| formula | symmetry | case | functional | remark | result | measured |
|---|---|---|---|---|---|---|
| Fe3Pt | I4/mmm | - | DFT (r2SCAN) | - | net magnetic moment 2.32 μB per atom | Fe3Pt (Cu3Au type, Pm-3m): saturation moment per atom = 2.24 μB (0 K, ordered state) |
| Li₄CrSbO₆ | C2, No. 5 | - | r2SCAN+U | - | formation energy -2.21 eV per atom | - |
| ReRu2 | P63/mmc | - | DFT-PBEsol | without LO-TO splitting | highest zone-center phonon frequency 228 cm⁻¹ | - |
| ZnSc3N2 | P63/mmc | (20-21) surface | DFT (r2SCAN) | perhaps lowered by a distortion | surface energy 1.33 J/m² | - |
| Ba₂Au₃ZnGe₄ | P4̄m2, No. 115 | - | DFT (r2SCAN) | - | interband ε2 (0.5 eV) 56; interband ε2 (0.75 eV) 29; interband ε2 (1 eV) 20; interband ε2 (1.25 eV) 19; interband ε2 (1.5 eV) 18; interband ε2 (2 eV) 12 | - |
| Ca₂In₅Bi | Pbam, No. 55 | - | DFT (r2SCAN) | - | states at Fermi level with spin-orbit coupling 0.44 per eV per atom | - |
| ordered Sn₀.₅Ge₀.₄Si₀.₁ | Imm2, No. 44 | strained +1.5% in shear between [001] and [100] | PET-MAD-S 1.6 (machine-learned potential) | - | energy relative to the unstrained cell 0.558 meV/atom; shear stress 0.458 GPa | - |
| NaMoSi₂O₆ | P1̄, No. 2 | - | hybrid DFT (HSE06) | - | calculated band gap 3.77 eV | - |
| LaNiO₂(O₂) | P1̄, No. 2 | at 300 kelvin | r2SCAN+U | - | cubic forces at classical thermal displacements percent of harmonic 17; four phonon percent of heat carrying phonons scattering 7; tunnelling percent of conductivity 3 | - |
| Rb₂Nb₆VCl₁₈ | R3̄, No. 148 | at 600 kelvin | r2SCAN+U | - | frequency below which heat is carried in 100 nm grains (50%) 33 cm-1; frequency below which heat is carried in 100 nm grains (90%) 138 cm-1 | - |
| Ba₂Pd₄BiAs₃ | P4̄m2, No. 115 | - | DFT (r2SCAN) | - | colour CIELAB (L*) 70; colour CIELAB (a*) 13; colour CIELAB (b*) 22; colour CIELAB (C*) 25 | - |
| BiFe₂InO₆ | R3, No. 146 | - | r2SCAN+U | - | electron density of states mass 1.6 m_e; effective density of conduction states at 300 K 5.1e+19 per cm³; distance to the next conduction band of its spin 0.27 eV; distance to the conduction bottom of the other spin 0.12 eV; hole mass 2.2 m_e; hole density of states mass 2.1 m_e | - |
| AgIn(HPO₄)₂ | P2₁/c, No. 14 | - | DFT (r2SCAN) | - | field gradient Vzz (Ag) 9.24 ×10²¹ V/m²; field gradient's asymmetry (Ag) 0.83; field gradient Vzz (In) -2.45 ×10²¹ V/m²; field gradient's asymmetry (In) 0.32; quadrupole coupling size (In) 45.7 MHz; highest NQR line (In) 7.56 MHz | - |
| Rb₂NaSmCl₆ | Fm3̄m, No. 225 | - | DFT-PBEsol | - | density of states within about 0.2 eV of the Fermi level 1.114 states/eV per atom; spin polarisation near the Fermi level 100 %; largest spin moment on one atom 5.042 μB | - |
| ZnTa₂O₆ | Pbcn, No. 60 | conduction electrons | HSE06 + SOC | - | highest power factor over relaxation time (300 K) 7.3 ×10¹⁰ W/(m K² s); highest power factor over relaxation time (600 K) 17 ×10¹⁰ W/(m K² s); highest power factor over relaxation time (900 K) 26 ×10¹⁰ W/(m K² s) | - |
| MgS | R3m | Al on Mg's site, site 3a at 0 0 0.22, in the growth that favours it most | r2SCAN with HSE06 band edges | further charges may be stable | formation energy with Fermi level at valence band top (charge +1) -2.76 eV; formation energy with Fermi level at valence band top (charge -1) 5.82 eV | - |